Compound	Space group	Case	Theory	Result
Zn<sub>3</sub>BeTe<sub>4</sub>	#121	-	r2SCAN+rVV10	ρ 5.59 g cm⁻³; formation energy with respect to competing phases 6 meV per atom; E<sub>coh</sub> per atom 2.88 eV/atom
YRu4P12	Im-3	(110) surface, ending in 2 P over Ru2P2	r2SCAN meta-GGA	electron work function 4.9 eV
Ag5Te4	I4/m	-	r2SCAN meta-GGA	interband ε<sub>2</sub> at 3 eV 8.5; interband ε<sub>2</sub> at 5 eV 6.7
Ti2MnPt	P4/mmm	-	r2SCAN meta-GGA	magnetic moment 0.0 Bohr magnetons per atom
Ca<sub>5</sub>Al<sub>5</sub>Sn	#187	-	r2SCAN meta-GGA	real permittivity ε′ at 633 nm 1.4; imaginary part of the dielectric function at 633 nm 22
LiRu<sub>3</sub>O<sub>8</sub>	#14	-	r2SCAN meta-GGA	calculated E<sub>g</sub> 0.3 eV
RuPt2RhAl2	P-4m2	-	PET-MAD-S 1.6 (machine-learned potential)	softest optical mode frequency at q = 0 (negative if unstable) 72.62 cm^-1
K<sub>3</sub>(B<sub>12</sub>H<sub>12</sub>)I	#166	-	r2SCAN shifted to the HSE06 gap	n<sub>∞</sub> 1.78; ε<sub>inf</sub> 3.18; optical constant n at 589 nm 1.81; birefringence in the long-wavelength limit 0.009; optical birefringence at 589 nm 0.010; Abbe number 38